First-principles data

18H-silicon carbide, at 300 K
functional: DFT (r2SCAN)
phonon frequency at which cumulative κ_lat reaches 50% of the total: 162 cm-1
phonon frequency at which cumulative κ_lat reaches 90% of the total: 346 cm-1

ZnMoF6 (space group R-3)
functional: r²SCAN+U
saturation magnetization: 0.22 T